Calculated properties

According to HSE06, Ag6Au2Bi (space group #71) has a volume of the conventional unit cell (18 atoms) of 342.8 Å³.
At the r²SCAN level, Y4HfN5 (space group I4/m) shows a cell volume V of 277.6 Å³ and a number of atoms in the cell of 20.